crystal & space group & case & functional & remark & result \\
\hline
orthorhombic RuPtCuAl₃ & Cmmm, No. 65 & 1 + 1 superlattice & rMS-RPBEl & - & computed energy gap 0.0 eV \\
Pb3CdSn2Te6 & Amm2 & - & HISS & doubtful & computed lowest direct band-gap energy E_dir 1.451 eV \\